First-principles data

Calculations on Hf4SnC2Bi [P-6m2, #187] with DFT (r2SCAN) yield a ρλ product along the least favorable axis of 56.9 ×10⁻¹⁶ Ω m².

Calculations on Co5ZnGa4 [P4/mmm, #123] with DFT (r2SCAN) yield an electric field gradient Vzz at Zn of 0.93 ×10²¹ V/m², an EFG asymmetry parameter η at the Zn site of 0.96, an abs(CQ) for Zn of 2.74 MHz and a highest zero-field quadrupole resonance frequency of the Zn nuclei of 0.729 MHz.

Calculations on ordered MgSe0.5Te0.5 [I-42d, #122] with mTASK yield a calculated min. direct gap of 5.007 eV.

Calculations on Sr6Pt2Au [P-31m] (-2.4% biaxial strain in the (0001) plane) with DFT (r2SCAN) yield an εzz (z normal to the (0001) plane) of 2.136 %.

With PET-OMat-S (machine-learned potential), we obtain for LuMoN3 [Ama2] a lowest zone-centre optic mode frequency (negative when imaginary) of 68.74 cm⁻¹.

Calculations on Al on the Zn site in ordered Mg0.4Cd0.2Zn0.4Te [I-4m2, #119] (under the most favorable growth conditions for the defect) with r²SCAN+rVV10 with HSE06 band edges (remark: further charges may be stable) yield a defect formation energy at the valence band maximum (q = +1) of -1.08 eV and a defect formation energy at the valence band maximum (q = -1) of 3.37 eV.

With DFT (r2SCAN), we obtain for the (021) surface of Cu3VTe2Se2 [Cmm2] (ending in V over Se, from the bulk band edges) a surface electron affinity of 3.6 eV.

With r²SCAN+SOC, we obtain for La4TiO4Se4 [C2/m] (remark: The undoped crystal's own electrons and holes change the coefficient by 10 μV/K or more up to 10¹⁸ per cm³ at 600 K and up to 10¹⁹ at 900 K, and the second set's often at heavier doping and lower temperature too. Those values, of which some even have their sign reversed, hang on the gap, and on giving electrons and holes the same relaxation time. r2SCAN usually makes a gap too narrow. HSE06 gives these bands a gap of 1.42 eV) a thermopower S (undoped, T = 600 K) of -262 μV/K and a thermopower S (undoped, T = 900 K) of -223 μV/K.

With DFT (r2SCAN), we obtain for Ti in an interstitial position in amorphous SiO (atomic ratio Si:O = 33.3:66.7) (site-averaged) (remark: the same calculation in HSE06 failed its lab check; a learned potential made the glass) a (+2/+1) thermodynamic transition level above the valence band edge of 3.13 eV, a (+1/0) thermodynamic transition level above the valence band edge of 4.05 eV and a (+2/0) thermodynamic transition level above the valence band edge of 3.59 eV.

With DFT (r2SCAN), we obtain for D019 WCo3 [P63/mmc] an unscreened Drude plasma energy of 2.46 eV, an energy of the lowest-lying plasmon of 10.83 eV, a solar-weighted absorptance of an optically thick sample of 36 %, a VLT (10 nm film) of 9 % and an interband ε2 averaged over 800–2500 nm of 47.

With r²SCAN+rVV10, we obtain for AgMnTe3 [C2/c, #15] a net spin moment of 0.8 Bohr magnetons per atom.

Calculations on Ba3Sr2Ca2 [C2/m, #12] with DFT (r2SCAN) yield a ρλ product along the least favorable axis of 209 ×10⁻¹⁶ Ω m².

Calculations on N on the O site in Li3SbO4 [P2/c, #13] (Wyckoff position 4g (0.28, 0.4, 0.51)) with r²SCAN with HSE06 band edges yield a (+1/0) thermodynamic transition level above the valence band edge of 1.11 eV, a (+1/0) thermodynamic transition level below the conduction band edge of 4.04 eV, a (0/−1) thermodynamic transition level above the valence band edge of 2.30 eV and a (0/−1) thermodynamic transition level below the conduction band edge of 2.85 eV.

With r²SCAN+rVV10, we obtain for C30H36N2O2 [P-1, #2] an electron band mass of 3.80 m_e.

Calculations on Mn on the Sc site in BaAgScS3 [Pnma, #62] with hybrid DFT (HSE06) yield a (0/−1) thermodynamic transition level above the valence band edge of 0.16 eV and a (0/−1) thermodynamic transition level below the conduction band edge of 1.73 eV.

Calculations on interstitial Ta in AlTaO4 [I41md, #109] with r²SCAN with HSE06 band edges (remark: further charges may be stable) yield a (+5/+4) thermodynamic transition level below the conduction band edge of 1.08 eV, a (+4/+2) thermodynamic transition level above the valence band edge of 3.39 eV, a (+4/+2) thermodynamic transition level below the conduction band edge of 0.89 eV, a (+2/+1) thermodynamic transition level above the valence band edge of 3.50 eV and a (+2/+1) thermodynamic transition level below the conduction band edge of 0.78 eV.

Calculations on Fe5Si [P-3m1, #164] with DFT (r2SCAN) yield a bulk modulus B0 of 175 GPa.

Calculations on Y3Zr3RuBi2 [P-62m, #189] with r²SCAN+rVV10 yield a density of states at the Fermi level of 0.80 per eV per atom.

With hybrid DFT (HSE06), we obtain for ordered NbTe0.5S1.5 [Pm, #6] a calculated energy band gap of 0.6 eV.

Calculations on Y4CTe [C2/c, #15] with DFT (r2SCAN) yield an electric field gradient Vzz at C of -1.05 ×10²¹ V/m², an EFG asymmetry parameter η at the C site of 0.08, an electric field gradient Vzz at Te of -4.25 ×10²¹ V/m² and an EFG asymmetry parameter η at the Te site of 0.05.

Calculations on Ca2PtSn3 [Cm, #8] with DFT (r2SCAN) yield a DOS at EF with SOC of 0.41 per eV per atom.

With DFT (r2SCAN), we obtain for TbMnB4 [Pbam, #55] a ρλ product along the least favorable axis of 56.1 ×10⁻¹⁶ Ω m².

With DFT (r2SCAN), we obtain for Ba6Y2W3O18 [R-3m, #166] (absolute temperature 300 K) an a-axis lattice thermal conductivity of 2.1 W m-1 K-1, a κph ∥ b of 2.1 W m-1 K-1 and a κL along c of 1.5 W m-1 K-1.

Calculations on amorphous AlSiON (19.2 at.% Al, 19.2 at.% Si, 49.8 at.% O and 11.7 at.% N) with r²SCAN+rVV10 (remark: a learned potential made the glass) yield a material density of 2.847 g/cm^3, a Young's modulus E of 128.627 GPa, a cation coordination number (mean) of 4.219, an average nearest-neighbor bond length of 1.747 Å and a per-atom formation energy of -2.649 eV per atom.